First-principles data

[r2SCAN meta-GGA] orthorhombic Bi3 Ni2 Pd2 Sb1 (Pmm2, No. 25): volume = 20.5 Å³/atom
[GFN1-xTB (tight binding)] trigonal silicon carbide (P3m1, No. 156), at p = 2.5 GPa: mean electron mass = 0.60 m_e; vs observed: SiC (phase not stated) at ambient pressure: electron mass 0.6 m_e (mean value)
[r²SCAN+rVV10] SrAl2S4 (I422): energy of formation = -1.68 eV/atom
[DFT (PBEsol)] ZrAu2In (Fm-3m), on the lattice of ZrCu2In (remark: doubtful): mean Fermi velocity = 7.395 10⁵ m/s
[PET-OMat-S (machine-learned potential)] tetragonal Ag1 Ir2 Ni1 (P4/mmm, No. 123): lowest optical phonon at the zone centre (negative if imaginary) = 94.46 cm⁻¹
[PET-OMAD, anharmonic (SCPH), on a structure that the potential relaxed and DFT didn't] cubic Cd1 S4 Sc2 (Fd-3m, No. 227), temperature: 300: lowest static frequency in the superlattice at 300 K by SCPH in a learned potential = 47 cm⁻¹, static frequency of the softest mode that doubles the cell at 300 K by SCPH in a learned potential = 47 cm⁻¹, static frequency of the lowest optical mode at Γ, if it's polar, at 300 K by SCPH in a learned potential = 79 cm⁻¹, vibrational free energy at 300 K by SCPH in a learned potential = -6.2 meV per atom, temperature from which it is stable by SCPH in a learned potential = 0.0 K
[HSE06@PBE] RuIn3 (P42/mnm), -1.5% uniaxial strain along [001]: calculated smallest direct gap = 1.008 eV
[HSEsol] orthorhombic Ba2 F1 Lu1 O3 (Pnma, No. 62): calculated least direct gap = 4.90 eV, density = 6.99 g/cm³, energy above competing phases = 10 meV/atom
[DFT (PBEsol)] zinc-blende ZnS (F-43m), -1.5% biaxial strain in the (001) plane (remark: doubtful): mean in-plane stress, positive in tension = -1.665 GPa
[DFT (PBEsol)] rhombohedral Re3 Ta2 (R-3m, No. 166): density = 19.50 g/cm³, mean distance to the nearest neighbour = 2.717 Å, lattice constant a = 4.448 Å, lattice constant c = 13.73 Å, mean distance from the Re site to its 8 nearest neighbours = 2.734 Å
[HSE06 hybrid DFT] orthorhombic Ag2 Ba1 S4 Sn1 (I222, No. 23): calculated band gap = 1.32 eV; vs observed: band gap 1.88 eV (orthorhombic, single crystal)
[r2SCAN meta-GGA] monoclinic Cl2 Hg3 S2 (C2/m, No. 12): net moment = 0.00 μB/atom
[DFT (PBEsol)] rhombohedral Mg1 Se2 Zn1 (R3m, No. 160): static permittivity = 8.8
[r2SCAN meta-GGA] RbAg3O2 (I-4m2): energy of formation = -0.41 eV/atom
[DFT (PBEsol)] monoclinic Co1 Na2 O4 Sn1 (C2/m, No. 12): largest spin moment on one atom = 2.520 μB
[r²SCAN+rVV10] tetragonal Al1 Na1 S2 (I4/mcm, No. 140): volume = 19.5 Å³/atom
[DFT (PBEsol)] TiIrAl2 (I-4m2): resistivity times mean free path, ρλ (mean over directions) = 13.18 10⁻¹⁶ Ω m², resistivity times mean free path, ρλ (in the basal plane) = 25.10 10⁻¹⁶ Ω m², resistivity times mean free path, ρλ (along c) = 6.763 10⁻¹⁶ Ω m², Poisson's ratio (Hill average) = 0.321, longitudinal speed of sound in a polycrystal = 5.676 km/s, transverse speed of sound in a polycrystal = 2.917 km/s
[DFT (PBEsol)] trigonal B2 N1 P1 (P3m1, No. 156), ε_[1-100] = +0.8%, uniaxial: transverse speed of sound in a polycrystal = 7.727 km/s, elastic Debye temperature = 1229 K
[DFT-LDA] half-Heusler LuPdSb: Poisson's ratio (Hill average) = 0.298, longitudinal speed of sound in a polycrystal = 4.216 km/s, transverse speed of sound in a polycrystal = 2.262 km/s, elastic Debye temperature = 270.4 K
[r²SCAN+rVV10] orthorhombic Ba2 K1 N1 Po1 (Pmc2_1, No. 26): density = 5.25 g/cm³, energy above competing phases = 108 meV/atom, cohesive energy = 3.48 eV/atom
[r2SCAN meta-GGA] orthorhombic Ba1 Ca1 O6 Ti2 (Amm2, No. 38): net moment = 0.00 μB/atom
[DFT (PBEsol)] trigonal Al1 B1 N2 (P3m1, No. 156), ε_[1-100] = -0.75%, uniaxial: mean transverse strain = 0.175 %
[r2SCAN meta-GGA] CaCu5-type ThCo5: density = 10.32 g/cm³, cohesive energy = 4.96 eV/atom
[DFT (PBEsol)] Li2(IO3)2(O2) (P1): density = 3.71 g/cm³
[PBE0] rhombohedral thallium bismuth telluride (R-3m, No. 166): calculated smallest direct gap = 1.051 eV
[r2SCAN meta-GGA] rhombohedral Ge1 Na2 O6 Rh1 (R3, No. 146): density = 4.48 g/cm³, energy above competing phases = 104 meV/atom, cohesive energy = 4.21 eV/atom
[DFT (PBEsol)] rock-salt BaTe (Fm-3m): calculated band gap = 1.42 eV
[r2SCAN meta-GGA] monoclinic Ni1 Os1 Sb4 (P2/m, No. 10): density = 9.41 g/cm³, energy above competing phases = 49 meV/atom, cohesive energy = 3.92 eV/atom, states at Fermi level = 0.22 per eV per atom
[Boltzmann transport with scattering in proportion to the density of states (r²SCAN's bands fitted to HSE06's, with spin-orbit coupling)] hexagonal lead telluride (P6_3/mmc, No. 194), temperature: 600, bands: hse06, doping: 20: Seebeck coefficient with 10²⁰ electrons per cm³ at 600 K, with scattering in proportion to the density of states = -38 μV/K, Seebeck coefficient with 10²⁰ holes per cm³ at 600 K, with scattering in proportion to the density of states = 56 μV/K
[r²SCAN+U] monoclinic Cl6 Li3 Mn1 (C2/m, No. 12): density = 2.36 g/cm³, energy above competing phases = 44 meV/atom
[isotropic Eliashberg theory in PBEsol] stumpflite (PtSb): superconducting temperature by isotropic Eliashberg theory = 1.3 K; vs observed: superconducting temperature 2.1 K (B8_1)
[r2SCAN meta-GGA] cubic Fe1 Ga1 Ru2 (Fm-3m, No. 225): largest atomic moment = 3.10 μB, magnetisation = 0.00 T, size of the spin polarisation at Fermi level = 0.0 %, lead of parallel spins over the best other order = -44 meV per magnetic atom